Simulation summary

the orthorhombic CuS₃SmSr (001) surface in No. 62 (outermost layer a half-occupied layer of Sr, subsurface S, from the bulk band edges) was studied in HSE (remark: 4f levels left out), where its surface ionization energy equals 3.08 eV. the tetragonal BaBi₂Mn₂ (101) surface in No. 139 (outermost layer a half-occupied layer of Ba, subsurface Mn, from the bulk band edges) was studied in HSE, where its surface ionization energy equals 2.71 eV.